formula	space group	functional	result
Hg2CdS3	Cmc21	r2SCAN+rVV10	mean on-site force constant Φii of Hg 69 N/m; mean on-site force constant Φii of Cd 96 N/m; mean on-site force constant Φii of S 119 N/m
cesium scandium double molybdate	P-3m1	DFT (r2SCAN)	mean on-site force constant Φii of Cs 28 N/m; mean on-site force constant Φii of Sc 235 N/m; mean on-site force constant Φii of Mo 996 N/m; mean on-site force constant Φii of O 259 N/m
CrO3	P21/c	r2SCAN+rVV10	mean on-site force constant Φii of Cr 943 N/m; mean on-site force constant Φii of O 302 N/m
CsTbZnSe3	Cmcm	r2SCAN+rVV10	mean on-site force constant Φii of Cs 29 N/m; mean on-site force constant Φii of Tb 121 N/m; mean on-site force constant Φii of Zn 93 N/m; mean on-site force constant Φii of Se 101 N/m
MgZrWO6	P42nm	DFT (r2SCAN)	mean on-site force constant Φii of Mg 144 N/m; mean on-site force constant Φii of Zr 323 N/m; mean on-site force constant Φii of W 592 N/m; mean on-site force constant Φii of O 228 N/m
AgInS2	R-3m	DFT (r2SCAN)	mean on-site force constant Φii of Ag 29 N/m; mean on-site force constant Φii of In 112 N/m; mean on-site force constant Φii of S 86 N/m
Sr2GaNbO6	C2/m	DFT (r2SCAN)	mean on-site force constant Φii of Sr 102 N/m; mean on-site force constant Φii of Ga 263 N/m; mean on-site force constant Φii of Nb 501 N/m; mean on-site force constant Φii of O 193 N/m
ScTi2O5	Cc	r2SCAN+U	mean on-site force constant Φii of Sc 234 N/m; mean on-site force constant Φii of Ti 314 N/m; mean on-site force constant Φii of O 195 N/m
Cu2CdSnTe3Se	Cm	r2SCAN+rVV10	mean on-site force constant Φii of Cu 64 N/m; mean on-site force constant Φii of Cd 78 N/m; mean on-site force constant Φii of Sn 149 N/m; mean on-site force constant Φii of Te 119 N/m; mean on-site force constant Φii of Se 118 N/m
barium selenate	I41/a	DFT (r2SCAN)	mean on-site force constant Φii of Ba 89 N/m; mean on-site force constant Φii of Se 951 N/m; mean on-site force constant Φii of O 253 N/m
MgAl2Se2S2	R-3m	r2SCAN+rVV10	mean on-site force constant Φii of Mg 88 N/m; mean on-site force constant Φii of Al 187 N/m; mean on-site force constant Φii of Se 137 N/m; mean on-site force constant Φii of S 145 N/m
LaAu3Sc4O12	Im-3	DFT (r2SCAN)	mean on-site force constant Φii of La 161 N/m; mean on-site force constant Φii of Au 432 N/m; mean on-site force constant Φii of Sc 225 N/m; mean on-site force constant Φii of O 199 N/m